formula  symmetry  system  functional  remark  result
Pt(001) coating on ZnF$_2$(100) (rutile type)  -  -  r²SCAN+rVV10  this method failed a lab check: a work of adhesion's change between two substrates  work of separation 0.560 J/m²; work of adhesion (at most twice the metal's surface energy) 0.559 J/m²; contact angle 141 degrees
1T-chromium diselenide  -  -  r²SCAN+rVV10  -  wavelength (dip in reflectance) 700 nm; reflectance (dip in reflectance) 28 %
BaSr3O8  Pmm2  -  PBEsol  -  onset of strong absorption (10 per μm) 5.424 eV; reflectance at 589 nm 8.639 %; refractive index at 589 nm 1.833; extinction coefficient at 589 nm 0.000; refractive index at 193 nm 2.174; extinction coefficient at 193 nm 0.314
CuAu-I AlGaAs$_2$  -  under an applied pressure of 3 GPa  PBEsol  without LO-TO splitting  highest zone-center phonon frequency 383 cm⁻¹
GaPd$_6$Nb  P4/mmm, No. 123  lattice fixed to that of NbNi$_6$Ga  PBEsol  -  density of states within about 0.2 eV of the Fermi level 0.170 states/eV per atom
Mg$_2$Hf$_2$C$_3$N$_8$  R$\bar{3}$m, No. 166  -  r2SCAN  -  formation energy -0.99 eV per atom
Ca$_3$AsF$_3$  P2$_1$/m, No. 11  -  r2SCAN  doubtful  hole mass (harmonic mean over directions) 0.855 m_e
CrBa$_2$F$_6$  P2$_1$/c, No. 14  -  r²SCAN+U  -  electron mass (along c) 40 m_e
LaTlGeSe$_4$  Pbca, No. 61  La$_{Ge}$, defect formation energy minimized over growth conditions  r²SCAN+rVV10 with HSE06 band edges  -  formation energy with Fermi level in mid gap 2.28 eV
barium dititanate  C2, No. 5  -  r2SCAN  signs depend on the cell's orientation  second-harmonic coefficient (d22) 9.87 pm/V; second-harmonic coefficient (d16) 2.89 pm/V; second-harmonic coefficient (d23) 2.44 pm/V; second-harmonic coefficient (d14) 0.17 pm/V
SnHgCuAgTe$_4$  I$\bar{4}$, No. 82  Pd$_{Cu}$, 1 of 5 replaced  optB88-vdW  -  calculated gap between filled and empty levels 0.000 eV
calcium tungstate  P2/c, No. 13  -  r2SCAN  -  elastic constant (C46) -26.0 GPa
CuNaF$_4$  P2$_1$/c, No. 14  -  r2SCAN  -  mean Bader charge (Na) 0.92 e; mean Bader charge (Cu) 1.61 e; mean Bader charge (F) -0.63 e
MoRbSO$_6$  P312, No. 149  -  r2SCAN  -  density 3.892 g/cm³; mean distance to the nearest neighbour 1.845 Å; lattice constant a 4.945 Å; lattice constant c 6.234 Å; mean distance from the S site to its 6 nearest neighbours 1.681 Å
TaBr$_4$F$_6$  P2$_1$/c, No. 14  -  r²SCAN+rVV10  -  magnetisation 0.053 T
AsTeAt  P3m1, No. 156  -  r²SCAN+rVV10  -  exfoliation energy 19.2 meV/Å²; exfoliation energy 93 meV/atom; layer step in vacuum level 0.20 eV
CuPt$_2$Nb  I4/mmm, No. 139  -  r2SCAN  -  field gradient Vzz (Nb) 0.39 ×10²¹ V/m²; field gradient's asymmetry (Nb) 0.00; quadrupole coupling size (Nb) 3.01 MHz; highest NQR line (Nb) 0.502 MHz; field gradient Vzz (Cu) -0.46 ×10²¹ V/m²; field gradient's asymmetry (Cu) 0.00
CuIr$_4$Rh$_5$  P4/mmm, No. 123  -  r2SCAN  -  mean Bader charge (Rh) 0.05 e; mean Bader charge (Ir) -0.10 e; mean Bader charge (Cu) 0.16 e
Se$_2$S  P1, No. 1  -  r²SCAN+rVV10  -  mean electron effective mass 1.40 electron masses
AlSrP  Pnma, No. 62  -  r2SCAN  -  permittivity at 633 nm (ε1) 14; permittivity at 633 nm (ε2) 8.0
1T-chromium ditelluride  P$\bar{3}$m1, No. 164  -  r²SCAN+rVV10  -  mean Bader charge (Cr) 0.93 e; mean Bader charge (Te) -0.46 e
WHfO$_4$  I4$_1$md, No. 109  -  PBEsol  -  density of states within about 0.4 eV of the Fermi level 0.374 states/eV per atom
In$_9$Pd$_2$Mg$_3$  Immm, No. 71  -  r2SCAN  -  states at the Fermi level per eV per atom of its element (Pd 4d) 0.19; states at the Fermi level per eV per atom of its element (In 5s) 0.080; states at the Fermi level per eV per atom of its element (In 5p) 0.29
NaPtIrO4  Imma  -  r²SCAN + SOC  -  valence spin splitting 0.00 meV; valence spin splitting coefficient α 0.00 eV Å; conduction spin splitting 0.00 meV; conduction spin splitting coefficient α 0.00 eV Å
RuO$_5$P  C2/c, No. 15  -  r2SCAN  -  mean electron effective mass 1.70 electron masses
GaCdNd  P$\bar{6}$2m, No. 189  -  r2SCAN  -  formation energy -0.61 eV per atom
Cs2HfW3O12  C2  -  r2SCAN  -  electrons per atom (filled shells, Cs 5p) 6.0; band centre from the valence band top (filled shells, Cs 5p) -6.19 eV; electrons per atom (filled shells, Hf 5d) 1.7; band centre from the valence band top (filled shells, Hf 5d) -2.76 eV; electrons per atom (filled shells, W 5d) 3.1; band centre from the valence band top (filled shells, W 5d) -4.01 eV
B2 LuAu  Pm-3m  -  r2SCAN  -  bulk modulus 107 GPa
TiCo4Ga3  I4/mmm  -  r2SCAN  -  shear modulus 101 GPa; Young's modulus 255 GPa; Poisson ratio 0.26; density 8.53 g/cm³; hydrostatic bulk modulus 178 GPa; universal anisotropy index 0.35
Fe$_5$V  P4/mmm, No. 123  -  r2SCAN  -  states at the Fermi level per eV per atom of its element (V 3d) 0.41; states at the Fermi level per eV per atom of its element (Fe 3d) 0.41
Be3Ge2SiAs6  Pna21  interstitial H  r²SCAN+rVV10, against HSE06's band edges  -  defect's deepest level, from the nearer band edge 0.36 eV; defect's donor level, below the conduction-band bottom 0.86 eV; defect's acceptor level, above the valence-band top 0.36 eV; formation energy of interstitial H⁺ at the valence-band top 1.66 eV
IrCo$_3$Se$_8$  C2/m, No. 12  -  r²SCAN+rVV10  -  interband ε2 (0.5 eV) 43; interband ε2 (0.75 eV) 25; interband ε2 (1 eV) 26; interband ε2 (1.25 eV) 22; interband ε2 (1.5 eV) 16; interband ε2 (2 eV) 16